Within RPBE, Mn2ZnAs2 (space group No. 164) (remark: in its own antiferromagnetic order) is found to have a total magnetic moment per formula unit of 0.00 μB. Within r2SCAN, CaTiC (space group No. 147) (remark: the magnetic order is undecided) is found to have a net moment per formula unit of 0.0 μB. Within r2SCAN, SrCa3Hf4O12 (space group Pmc21) is found to have a net magnetic moment per f.u. of 0.00 Bohr magnetons. Within vdW-DF3-opt2, Fe2Ge3 (space group No. 116) is found to have a total magnetic moment per formula unit of 0.00 μB. Zn2AsI (space group Pna21) was studied in r2SCAN+rVV10, where its total spin moment per formula unit equals 0.00 μB. BiSnBr2 (space group No. 164) was studied in vdW-DF-cx, where its net magnetic moment equals 0.00 μB/formula unit. Sc2NiPt9 (space group No. 123) was studied in r2SCAN, where its magnetic moment equals 0.00 μB/formula unit. Within PBE, Ca2MnSbO6 (space group No. 14) is found to have a net magnetic moment of 0.00 μB per formula unit. Zr2VRu3Si3 (space group No. 38) was studied in revTPSS (remark: another spin order may be lower), where its total spin moment equals 1.37 μB/formula unit. Within r2SCAN+U, SrFeSbO5 (space group No. 55) is found to have a net magnetic moment of 0.00 μB/formula unit. Eu2Se3S (space group Imm2) was studied in SOGGA (remark: another spin order may be lower), where its total magnetic moment per formula unit equals 12.00 μB. Within r2SCAN+rVV10, Na2TiTe3 (space group No. 12) is found to have a magnetic moment of 0.00 μB per formula unit. C10H14N4NiO10 (space group No. 2) was studied in PBEsol+SOC (remark: another spin order may be lower), where its net magnetic moment per f.u. equals 2.00 Bohr magnetons. Within r2SCAN, Pu2Pt3Si5 (space group No. 72) is found to have a net magnetic moment per f.u. of 0.00 Bohr magnetons. Within PBE+U, Ca2EuNi6Zn9 (space group No. 191) (remark: another spin order may be lower) is found to have a magnetic moment per formula unit of 7.07 μB. Within r2SCAN, Th3NbSn4Ge (space group No. 162) is found to have a total spin moment of 0.00 μB/formula unit. EuGdCuS3 (space group No. 63) was studied in r2SCAN, where its magnetic moment per formula unit equals 0.00 μB. LaH2 (space group P-62m) was studied in r2SCAN, where its magnetic moment equals 0.5 μB/formula unit. Within r2SCAN, Ni3Ag (space group No. 139) (remark: another spin order may be lower) is found to have a total magnetic moment of 1.82 μB/formula unit. Within PBE, KNaNi2F6 (space group No. 225) is found to have a total spin moment per formula unit of 0.00 μB. Ba2MgOsO6 (space group Fm-3m) was studied in r2SCAN, where its magnetic moment equals 2.0 μB per formula unit. Within r2SCAN, CdAlSbTe (space group No. 31) is found to have a net magnetic moment of 0.00 μB/formula unit. SrBeSiO4 (space group No. 91) was studied in r2SCAN, where its magnetic moment equals 0.00 μB/formula unit. Within r2SCAN+rVV10, Cs2MgGeBr6 (space group No. 186) is found to have a total spin moment per formula unit of 0.00 μB. Within r2SCAN, Ti2Ta2O9 (space group No. 10) is found to have a net moment of 0.00 μB/formula unit. Within r2SCAN, Rb4CdPu3O12 (space group No. 229) is found to have a net magnetic moment of 6.0 μB/formula unit. VHg2 (space group No. 139) was studied in HSE06 (remark: doubtful: the cell isn't fully relaxed), where its net magnetic moment equals 0.00 μB/formula unit. Within r2SCAN, Ta4C3As2 (space group No. 164) is found to have a magnetic moment of 0.00 μB per formula unit. ZrTaCo4 (space group No. 216) was studied in WC, where its magnetic moment equals 1.26 μB per formula unit. Within r2SCAN+rVV10, lanthanum iron oxide (space group No. 167) (remark: other calculations of this phase find no net moment) is found to have a total magnetic moment per formula unit of 4.03 μB. Within r2SCAN+rVV10, KBi (space group No. 63) is found to have a total spin moment per formula unit of 0.00 μB. silver bismuth tungstate (space group No. 82) was studied in r2SCAN, where its magnetic moment per formula unit equals 0.00 μB.